Simulation summary

We ran DFT-r2SCAN on monoclinic Ca2FeNbO6 [P21/c, monoclinic] and found that its modulus of rigidity is 91 GPa and its Young's modulus is 233 GPa. We ran r2SCAN+U+rVV10 on monoclinic CoMn5O12 [C2/m, monoclinic] and found that its modulus of rigidity is 51.9 GPa, its Young's modulus is 128 GPa, its Poisson's coefficient ν is 0.23, its density ρ is 4.68 g cm⁻³, its K is 44.1 GPa and its universal anisotropy index A^U is 13. We ran DFT-r2SCAN on MgPd4P2 [Cmmm] and found that its modulus of rigidity is 31.7 GPa, its Young's modulus is 88.6 GPa, its Poisson's coefficient ν is 0.40, its density ρ is 7.85 g cm⁻³, its K is 141 GPa and its universal anisotropy index A^U is 2.5. When triclinic MnPd15Se32 [P1, triclinic] is calculated with r2SCAN+rVV10, the modulus of rigidity is 22 GPa and the Young's modulus is 57 GPa. We ran DFT-r2SCAN on trigonal SrVSeO6 [P-31c, trigonal] and found that its modulus of rigidity is 50.5 GPa, its Young's modulus is 132 GPa, its Poisson's coefficient ν is 0.31, its density ρ is 4.52 g cm⁻³, its K is 102 GPa and its universal anisotropy index A^U is 1.7. When orthorhombic MgNbWO6 [P21212, orthorhombic] is calculated with r2SCAN+U, the modulus of rigidity is 79 GPa and the Young's modulus is 203 GPa. We ran DFT-r2SCAN on La2Cu2O5 [C2/c] and found that its modulus of rigidity is 61.4 GPa, its Young's modulus is 161 GPa, its Poisson's coefficient ν is 0.31, its density ρ is 6.93 g cm⁻³, its K is 142 GPa and its universal anisotropy index A^U is 0.13. When CoNi2 [P-3m1] is calculated with DFT-r2SCAN, the modulus of rigidity is 108 GPa and the Young's modulus is 279 GPa.